HfPt2Se3Te3 [P3m1] was studied in rev-vdW-DF2, where its V/N equals 25 Å³/atom.
MgSnTeO6 [P-31c] was studied in r2SCAN shifted to the HSE06 gap, where its photon energy at which the direct absorption coefficient reaches 1 μm⁻¹ equals 3.23 eV, its computed onset–gap separation (E_onset − E_gap) equals 0.11 eV, its photon energy at which the direct absorption coefficient reaches 10 μm⁻¹ equals 5.30 eV, its α_direct at λ = 589 nm equals 0.00 per μm and its maximum theoretical PV efficiency for a 0.5-micrometer-thick absorber (direct absorption only) equals 2.4 %.